[DFT-r2SCAN] LiCaAs (space group Pnma, No. 62): B0 = 46 GPa
[DFT-r2SCAN] Nb₂Ir₂InBi (space group I4̄2d, No. 122): shortest Nb–Ir distance = 2.67 angstrom, shortest Ir–In distance = 2.71 angstrom, shortest Ir–Bi distance = 2.72 angstrom
[r2SCAN+rVV10] C₁₈H₁₆O₄ (space group P1̄, No. 2): electron mass in a direction 19° away from the perpendicular to the b–c plane = 3.2 mₑ, electron effective mass me* at 7° from c = 5.5 mₑ
[DFT-r2SCAN] V₂Ga₂Al₇ (space group C2/m, No. 12): shortest Ga–Al distance = 2.57 angstrom, shortest V–Al distance = 2.57 angstrom